Calculated properties

Task: estimate the PET-OMAD-S+D3(BJ) (machine-learned potential) result for Al<sub>6</sub>P<sub>2</sub>As<sub>3</sub>Sb in P-4m2.
Answer: Voigt–Reuss–Hill shear modulus 34.83 GPa, Young's modulus (Voigt–Reuss–Hill average) 90.27 GPa, C11 123.0 GPa, C12 39.24 GPa, C13 58.49 GPa and C33 104.8 GPa